compound  symmetry  observed  theory  remark  result
monoclinic rubidium tantalate  -  -  r²SCAN  -  mass density 6.27 g/cm3; decomposition energy (negative if stable) -14 meV atom⁻¹; E_coh 6.30 eV/atom
LaAuO2  R-3m  -  r²SCAN  -  mass density 7.88 g/cm3; E_coh 5.61 eV/atom
La3Rh4Ge4  Immm  density 8.32 g/cm³ (U3Ni4Si4 type)  r²SCAN  -  mass density 8.23 g/cm3; decomposition energy (negative if stable) -17 meV atom⁻¹; E_coh 5.45 eV/atom; DOS(EF) 0.48 per eV per atom
arsenic(III) selenide  No. 5  As2Se3 (amorphous): density 4.55 g/cm³; As2Se3 (phase not stated): cohesive energy 2.93 eV per atom (heats of formation)  r2SCAN+rVV10  -  mass density 4.82 g/cm3; decomposition energy (negative if stable) 12 meV atom⁻¹; E_coh 2.97 eV/atom
SrZr(BO3)2  P-31c  -  r²SCAN  -  mass density 4.00 g/cm3; decomposition energy (negative if stable) -4 meV atom⁻¹; E_coh 6.83 eV/atom
CrF4  C2/c  CrF4 (amorphous): density 2.89 g/cm³  r2SCAN+U+rVV10  -  mass density 3.64 g/cm3
glassy 89.5SiO2-10.5Al2O3 (mol%)  -  -  r2SCAN+rVV10  a learned potential made the glass  ρ 2.299 g/cm3; E 73.914 GPa; average cation coordination number 4.000; average nearest-neighbor bond length 1.640 Å; formation energy -2.993 eV/atom
KTaB2O6  No. 31  -  r²SCAN  -  mass density 4.16 g/cm3
Tm3Ru2  No. 139  -  r²SCAN  -  mass density 11.10 g/cm3; DOS(EF) 0.414 per eV per atom
beryllium telluride  No. 216  density 5.09 g/cm³ (zincblende, calculated (X-ray) density), cohesive energy 3.43 eV per atom (heats of formation)  r2SCAN+rVV10  -  mass density 5.06 g/cm3; decomposition energy (negative if stable) -461 meV atom⁻¹; E_coh 3.66 eV/atom
SmMgAl4  No. 216  -  r²SCAN  -  mass density 3.93 g/cm3; decomposition energy (negative if stable) 81 meV atom⁻¹; DOS(EF) 0.87 per eV per atom
Nb3Mo2C  No. 11  -  r²SCAN  -  mass density 8.74 g/cm3; decomposition energy (negative if stable) 65 meV atom⁻¹; E_coh 6.65 eV/atom; DOS(EF) 0.47 per eV per atom